According to vdW-DF2, PtSn3S8 in P-3m1, trigonal has a conventional cell volume (12 atoms) of 292.6 Å³ and a volume per atom of 24.38 Å³.
According to DFT-PBE, HfSiCSn in P3m1 has a unit cell volume of 76.91 Å³ and a number of atoms in the cell of 4.
At the DFT-PBEsol level, Bi2SnMg in R3m, rhombohedral shows a unit cell volume (hexagonal axes) of 368.0 Å³, a number of formula units Z of 3 and a volume per atom of 30.67 Å³.
At the SevenNet-0 (machine-learned potential) level, SrH4As2O8 in P-1 shows a volume of the unit cell (30 atoms) of 371.1 Å³.
At the PET-OMat-S (machine-learned potential) level, In5P4As in R3m, rhombohedral shows a cell volume (hexagonal axes, 30 atoms) of 812.1 Å³ and a volume per atom of 27.07 Å³.
According to MACE-MPA-0 (machine-learned potential), FeScBC in P4mm, tetragonal has a unit cell volume of 86.35 Å³ and a number of atoms in the cell of 8.
According to r2SCAN+rVV10, HgIr2Te in P-6m2, hexagonal has a unit cell volume (Z = 1) of 77.20 Å³.
According to DFT-r2SCAN, GaAlIn2Zr4 in Cmmm, orthorhombic has a conventional cell volume (32 atoms) of 656.1 Å³.
At the HSE03 level, YSr2Ba in P4/mmm, tetragonal shows a volume of the conventional unit cell (4 atoms) of 202.4 Å³ and a volume per atom of 50.59 Å³.
According to PET-OMat-S (machine-learned potential), Cd2SSe in R3m, rhombohedral has a conventional cell volume (hexagonal axes) of 335.7 Å³, a number of formula units Z of 3 and a volume per atom of 27.98 Å³.
According to PET-OMat-S (machine-learned potential), NbTaO5 in Pmc21, orthorhombic has a unit-cell volume (Z = 2) of 255.1 Å³.
According to DFT-PBEsol, Al5Ag9Si in R3, rhombohedral has a volume of the conventional unit cell (hexagonal axes) of 783.0 Å³, a number of atoms in the cell of 45 and a volume per atom of 17.40 Å³.
At the MACE-MPA-0 (machine-learned potential) level, HfGeSi2Se8 in P3m1, trigonal shows a unit-cell volume (Z = 1) of 623.7 Å³ and a volume per atom of 51.97 Å³.
At the r2SCAN+rVV10 level, BaPb2F6 in Immm shows a volume of the unit cell (18 atoms) of 321.7 Å³.
According to PET-OMat-S (machine-learned potential), Nb3Co2In3 in P-62m has a cell volume (8 atoms) of 139.8 Å³ and a volume per atom of 17.48 Å³.
At the PET-OMat-S (machine-learned potential) level, Zn4Be2Se2TeS3 in Cm, monoclinic shows a unit cell volume of 496.9 Å³, a number of formula units Z of 2 and a volume per atom of 20.70 Å³.
At the rev-vdW-DF2 level, Hf2Sn2PtSe10 in P3m1 shows a unit cell volume of 372.5 Å³ and a number of atoms in the cell of 15.
According to vdW-DF-cx, LuHO in P4/nmm, tetragonal has a cell volume V (6 atoms) of 59.10 Å³ and a volume per atom of 9.850 Å³.
According to DFT-r2SCAN, ZrAl2BaO6 in P4/mmm, tetragonal has a unit cell volume of 104.7 Å³ and a number of formula units Z of 1.
According to PET-OMat-S (machine-learned potential), Li2Ba in P6/mmm, hexagonal has a unit cell volume of 112.6 Å³ and a number of atoms in the cell of 3.
According to r2SCAN+rVV10, C11H10BrN3O in P-1, triclinic has a unit cell volume of 522.1 Å³, a number of atoms in the cell of 52 and a volume per atom of 10.04 Å³.
According to DFT-r2SCAN, Y2Co3Al in P63/mmc has a cell volume V of 201.1 Å³ and a number of formula units Z of 2.
At the DFT-r2SCAN level, Cr5Se6S2 in C2/m, monoclinic shows a unit cell volume (26 atoms) of 520.0 Å³.
At the PBE+rVV10L level, cubic ZrO2 in Fm-3m shows a unit cell volume of 133.0 Å³ and a number of atoms in the cell of 12.
At the DFT-PBEsol level, AgCu2Sn2 in P-6m2 shows a cell volume of 94.90 Å³ and a number of atoms in the cell of 5.
According to DFT-r2SCAN, AlKRb2O3 in Cmme, orthorhombic has a volume of the conventional unit cell of 505.7 Å³ and a number of atoms in the cell of 28.
At the MACE-MPA-0+D3(BJ) (machine-learned potential) level, HgCdS2 in R3m, rhombohedral shows a unit cell volume (hexagonal axes) of 308.6 Å³ and a number of atoms in the cell of 12.
At the DFT-PBEsol level, AlSr2Ge3 in Pnma, orthorhombic shows a unit cell volume of 597.4 Å³ and a number of formula units Z of 4.
According to MACE-MPA-0 (machine-learned potential), Au2RuTi in P4/mmm, tetragonal has a volume of the conventional unit cell (Z = 1) of 63.87 Å³.
At the DFT-r2SCAN level, InCa3H in Pm-3m, cubic shows a unit cell volume (5 atoms) of 123.5 Å³.
According to DFT-r2SCAN, Al2TaTi in P4/mmm, tetragonal has a unit-cell volume of 64.80 Å³ and a number of formula units Z of 1.
At the DFT-r2SCAN level, SnPd2Po in P-6m2, hexagonal shows a unit cell volume of 87.84 Å³, a number of formula units Z of 1 and a volume per atom of 21.96 Å³.